Computed values

Task: estimate the PET-MAD-S 1.6+D3(BJ) (machine-learned potential) result for Ga2BrCl (Amm2) (remark: doubtful: it relaxed to a cell whose proportions differ from the given one's by over 8%).
Answer: unit cell volume (8 atoms) 217.6 Å³

Q: What does HSE06 hybrid DFT give for ramsdellite TiO2 (Pnma)?
A: The unit cell volume (Z = 4) is 136.2 Å³ and the volume per atom is 11.35 Å³.